WRu3 in P63/mmc | DFT (r2SCAN) | volume of the conventional unit cell 112.4 Å³ | number of formula units Z 2
Ba3Mg2 in #164 | DFT (r2SCAN) | volume of the conventional unit cell (5 atoms) 247.8 Å³ | volume per atom 49.56 Å³
rhombohedral BiAlO3 in #161 | SevenNet-0 (machine-learned potential) | volume of the conventional unit cell (hexagonal axes) 340.2 Å³ | number of formula units Z 6
RbYO2 in #166 | DFT (r2SCAN) | volume of the conventional unit cell (hexagonal axes) 205.0 Å³ | number of atoms in the cell 12
Mg3ZnS4 in Pmn21 | DFT (r2SCAN) | volume of the conventional unit cell (16 atoms) 350.6 Å³ | volume per atom 21.91 Å³
hcp Ru in #194 | DFT (LDA) | volume of the conventional unit cell 26.24 Å³ | number of atoms in the cell 2
GaAl4PAs4 in #44 | PET-OMAD-S (machine-learned potential) | volume of the conventional unit cell 446.6 Å³ | number of atoms in the cell 20
Sc2Cu2S2TeSe in #8 | hybrid DFT (HSE06) | volume of the conventional unit cell (16 atoms) 338.2 Å³
24R-SiC | PET-MAD-S 1.6 (machine-learned potential) | volume of the conventional unit cell (hexagonal axes, 48 atoms) 496.8 Å³
Hg3BeS2Se2 in #35 | PET-MAD-S 1.6 (machine-learned potential) | volume of the conventional unit cell 387.6 Å³ | number of formula units Z 2 | volume per atom 24.23 Å³
Nb2O4BrCl in #31 | r2SCAN+rVV10 | volume of the conventional unit cell (16 atoms) 300.8 Å³
CsPt2Se3 in #166 | DFT (LDA) | volume of the conventional unit cell (hexagonal axes) 970.2 Å³ | number of formula units Z 6
SiSe3 in #2 | r2SCAN+rVV10 | volume of the conventional unit cell (Z = 12) 1331 Å³
Re2Co2BeSi in #63 | DFT (r2SCAN) | volume of the conventional unit cell (24 atoms) 264.5 Å³ | volume per atom 11.02 Å³
Ba3CaFeRuO9 in #156 | DFT (r2SCAN) | volume of the conventional unit cell (15 atoms) 203.8 Å³
CuIn5S4Se4 in P-42m | DFT (PBEsol) | volume of the conventional unit cell (Z = 1) 355.5 Å³